Computed values

MACE-MPA-0 (machine-learned potential) predicts that SbSe5Ta [No. 63] has a volume of the unit cell of 1246 Å³ and a number of atoms in the cell of 28.

DFT (PBEsol) gives Cu6IrNi [No. 123] a unit cell volume (8 atoms) of 93.04 Å³.

DFT (PBEsol) gives Ta3TiVN5 [P3m1] a conventional cell volume (10 atoms) of 100.0 Å³.

PET-OMAD-S (machine-learned potential) predicts that CuNaO [No. 139] has a unit cell volume (24 atoms) of 359.9 Å³.